First-principles data

* Cs2PuI5Cl (No. 107): r2SCAN+rVV10 effective density of valence states at 300 K 6.4e+19 per cm³, distance to the next valence band of its spin 0.03 eV, distance to the valence top of the other spin 0.14 eV
* La5B4N9 (No. 57): r2SCAN highest phonon frequency 1292 cm-1, highest longitudinal phonon frequency at gamma 1292 cm-1, mean phonon frequency 476 cm-1, Debye temperature of the mean phonon frequency 914 K, widest phonon gap 89 cm-1, zero point energy 88.6 meV/atom